DFT results

Sc₃Ag₂Ga₄ (C2/m) | r2SCAN | average Sc Bader charge 1.51 e | average Ag Bader charge -0.99 e | average Ga Bader charge -0.64 e
Mg2SnGeN4 (Pmn21), Al on Sn's site | r2SCAN with HSE06 band edges (remark: further charges may be stable) | zero-phonon line for electron capture in charge state 0 1.76 eV | lattice relaxation energy for electron capture by the 0 charge state 0.55 eV | ⟨ħω⟩ (e⁻ capture, initial q = 0) 62 meV | Huang–Rhys factor S (lower bound, electron capture, q = 0) 8.9 | classical electron capture barrier for charge state 0 0.66 eV | luminescence peak if a centre of charge 0 captures an electron radiatively 1.21 eV
FrAgF₅ (Immm) | HSE06 | theoretical direct band gap 1.43 eV | theoretical Eg (with SOC) 1.34 eV
NaHTe (P21/m) | r2SCAN | lowest zone-center optical phonon frequency (negative if imaginary) 35.55 cm^-1
SnMoSe₄ (C2/m) | rev-vdW-DF2 | ΔEf -0.3 eV/atom
Sc₅Ag₄Al (P4/mmm) | r2SCAN+SOC (remark: doubtful: it includes the strain energy of another functional's geometry) | ΔEf -0.3 eV/atom
InNbO4 (P2/c), at 8 GPa | HSE06 | lowest zone-center optical phonon frequency (negative if imaginary) 125.9 cm^-1
FeRh₄ZnGa₂ (P4/mmm) | r2SCAN | imaginary part of the interband dielectric function at 3 eV 17 | imaginary part of the interband dielectric function at 5 eV 5.5
Fm-3m SrO(100) on Pna21 MgSiN2(010) | r2SCAN+rVV10 | W_sep 1.95 J/m2 | shortest interatomic distance across the interface 1.81 Å | interface dipole -4.32 eV
Y3RuPd2 (P4/mmm) | r2SCAN | elastic tensor component C11 178 GPa | elastic tensor component C12 58.9 GPa | elastic tensor component C13 72.1 GPa | elastic tensor component C33 160 GPa | elastic tensor component C44 35.9 GPa | elastic tensor component C66 31.4 GPa
ZnSc₂S₄ thiospinel | r2SCAN + spin-orbit coupling (remark: The undoped crystal's own electrons and holes change the coefficient by 10 μV/K or more up to 10¹⁸ per cm³ at 900 K, and the second set's often at heavier doping and lower temperature too. Those values hang on the gap, and on giving electrons and holes the same relaxation time. r2SCAN usually makes a gap too narrow. HSE06 gives these bands a gap of 1.53 eV) | equilibrium electron-hole pair density of the undoped crystal at 600 K 6.4e+15 cm^-3 | equilibrium electron-hole pair density of the undoped crystal at 900 K 2.4e+17 cm^-3
CuMg₁₄AlO₁₆ (Pmmm), holes | HSE06 + spin-orbit coupling | S (600 K, doping 1e+18 cm⁻³) 717 μV/K | S (600 K, doping 1e+19 cm⁻³) 518 μV/K | S (600 K, doping 1e+20 cm⁻³) 319 μV/K | S (600 K, doping 1e+21 cm⁻³) 108 μV/K
Mo2.25V0.75Ge (Pm-3n), random alloy | r2SCAN | ΔE_mix -46.7 meV atom⁻¹ | regular-solution coefficient of the mixing energy -0.332 eV per shared site | total spin moment per atom 0.00 μ_B/atom | D_calc 9.32 g/cm^3 | excess volume relative to Vegard's law -0.1 %
Li2LaPd2 (Fmmm) | r2SCAN | density of states within about 0.4 eV of the Fermi energy 0.379 states/eV per atom | max. Γ phonon freq. (computed cell) 389.2 cm^-1
LiTcBr₆ (C2/m) | HSE06 | theoretical band gap in one spin channel 2.19 eV
CaCuScS₃ (Cmcm) | r2SCAN (remark: elastically unstable) | D_calc 3.58 g/cm^3
C₁₇H₁₇BrO₅ (P2₁) | HSE06 | theoretical direct band gap 4.63 eV | theoretical Eg (with SOC) 4.63 eV
YCoSn2 (Cmcm) | r2SCAN | density of electronic states at εF 0.40 per eV per atom
ErMoO4Br (P-1) | r2SCAN | centre of the most intense infrared absorption band 728 cm^-1 | intensity of the strongest IR band 1423 km/mol | summed IR intensity ΣI_IR 5602 km/mol | highest infrared-active longitudinal optical mode frequency 982 cm^-1
NaIn4I5 (I4/m) | r2SCAN+rVV10 | number of 5s electrons per indium atom in filled states 1.9 | DOS-weighted average of E − E_VBM over occupied In 5s states -3.17 eV | number of 5p electrons per indium atom in filled states 1.0 | number of 5p electrons per iodine atom in filled states 5.3 | DOS-weighted average of E − E_VBM over occupied I 5p states -2.58 eV
P63/mmc GaS(0001) on Fm-3m SnTe(110), fit 2 | r2SCAN+rVV10 with HSE06 band edges | valence band offset of GaS with respect to SnTe -1.72 eV | conduction band offset of GaS with respect to SnTe 0.298 eV
CoCu₂Al₃ (P3m1), neutral antisite Co on the Al sublattice (CoAl) (next to 9 Al and 3 Co), 54-atom cell | r2SCAN | density of states within about 0.4 eV of the Fermi energy 0.432 states/eV per atom | spin polarization ratio near the Fermi energy -23.32 % | net μ_spin per cell 9.173 μB | max. atomic spin moment ms 1.272 μB
Mo₃Si₄ (I4/mmm) | the RPA on the bulk modulus (on r2SCAN's orbitals) | RPA bulk modulus 210 GPa
Ir₇Pt (Fm-3m), neutral antisite Ir on the Pt sublattice (IrPt), 32-atom cell | r2SCAN+SOC | density of states within about 0.4 eV of the Fermi energy 0.976 states/eV per atom
Y3Pt2Zn4 (C2/m) | r2SCAN | unscreened Drude ħω_p 4.30 eV | unscreened plasma energy (minimum over polarisation directions) 3.73 eV | lowest plasmon excitation energy 13.22 eV | plasmonic quality factor −ε1/ε2 at 633 nm 0.83 | solar absorptance αs (opaque) 34 % | visible light transmittance of a 10 nm film 39 %
La3Mn2Si2N3 (I4/mmm) | r2SCAN | cell volume per atom 17 Å3/atom
Li₂Mg₄InGa₃Al₂Te₁₀ (P2) | r2SCAN+rVV10 | net spin moment 0.0 μ_B/atom
Nd2Fe15Co2 (R-3m) | r2SCAN (remark: 4f moments left out) | largest local moment 2.86 μB | saturation magnetic polarisation Js 1.84 T | modulus of the electron spin polarization P(EF) 53 % | ferromagnetic stabilization energy relative to the lowest competing magnetic order 141 meV per magnetic atom
Pnma Co₂Si(100) grown on F-43m BeS(110) | r2SCAN+rVV10 (remark: this method failed a lab check: work of separation) | W_sep 1.58 J/m2
PbMgSe₂ (Pmmn) | r2SCAN+rVV10 | maximum first-shell Mg–neighbour separation r_max 2.591 Å
LaNi2Sn (Pmma) | r2SCAN | K0 77 GPa
YbNiGa (Pnma) | r2SCAN | mean Bader basin volume V_Bader of Yb 15.8 Å³ | mean Bader basin volume V_Bader of Ni 17.9 Å³ | mean Bader basin volume V_Bader of Ga 18.4 Å³